At the HSE06 level, monoclinic Al₅NAs₂PSb (Cm) shows an Al₅NAs₃Sb–Al₅NP₃Sb mixing energy (Cm endmembers as reference) of -1.515 meV per atom.